Task: estimate the r²SCAN with hybrid band edges result for a-Ti0.8Si0.2O1.71N0.19/GaN (remark: a learned potential made the glass; this method failed a lab check: barrier for electrons).
Answer: conduction band step from GaN to Ti0.8Si0.2O1.71N0.19 0.743 eV

Q: What does r2SCAN give for V4CoRu5 [No. 123] (remark: metallic, and in good metals electrons carry most of the heat)?
A: The B/G is 2.24, the v_l is 6.40 km/s, the shear-wave speed c_s is 3.38 km/s, the average sound speed v_avg is 3.78 km/s, the θ_D is 475 K and the minimal lattice thermal conductivity (k_min) is 1.3 W m⁻¹ K⁻¹.

Q: What does r²SCAN+rVV10 give for Cs2BeSe2 [No. 65]?
A: The average on-site force constant of Cs is 24 N/m, the average on-site force constant of Be is 176 N/m and the average on-site force constant of Se is 101 N/m.

Q: What does r2SCAN give for MgZnSiO4 [No. 74]?
A: The net spin moment is 0.0 μB per atom.